Computed values

Calculations on WMoSe3Te (P3m1) with vdW-DF2 yield a volume of the conventional unit cell (6 atoms) of 149.4 Å³.
Calculations on orthorhombic Mg$_{2}$Rh (Cmcm, orthorhombic) with r2SCAN meta-GGA yield a volume of the conventional unit cell of 195.5 Å³ and a number of formula units Z of 4.
Calculations on monoclinic niobium oxytribromide (C2, monoclinic) with r2SCAN+rVV10 yield a volume of the conventional unit cell of 521.2 Å³ and a number of formula units Z of 4.
With DFT (PBEsol), we obtain for trigonal GePbC (P3m1, trigonal) a unit-cell volume of 116.3 Å³ and a number of atoms in the cell of 6.
With r2SCAN meta-GGA, we obtain for tetragonal Zn$_{4}$NiCuGa$_{2}$ (P4/mmm, tetragonal) a unit cell volume (8 atoms) of 111.0 Å³.
With rVV10, we obtain for L12 AlCu$_{3}$ (Pm-3m, cubic) a volume of the unit cell (4 atoms) of 50.66 Å³.
With MACE-MPA-0 (machine-learned potential), we obtain for monoclinic Ba$_{2}$Cu$_{3}$AgO$_{4}$ (C2/m, monoclinic) a cell volume (20 atoms) of 351.2 Å³.
With r2SCAN meta-GGA, we obtain for monoclinic CdSe$_{2}$O$_{5}$ (C2/c, monoclinic) a volume of the unit cell of 485.8 Å³ and a number of atoms in the cell of 32.
Calculations on KN3 (C2/m) with r2SCAN meta-GGA yield a unit-cell volume of 133.7 Å³ and a number of formula units Z of 2.
Calculations on monoclinic Hf$_{3}$N$_{2}$ (C2/m, monoclinic) with DFT (PBE) yield a unit cell volume of 139.6 Å³ and a number of atoms in the cell of 10.
Calculations on triclinic indium metaphosphate (P-1, triclinic) with HSE06 hybrid DFT yield a unit cell volume of 405.1 Å³, a number of formula units Z of 2 and a volume per atom of 15.58 Å³.
With PET-OMat-S (machine-learned potential), we obtain for rhombohedral ZrTi$_{4}$VN$_{6}$ (R3, rhombohedral) a unit-cell volume (hexagonal axes) of 355.7 Å³, a number of formula units Z of 3 and a volume per atom of 9.880 Å³.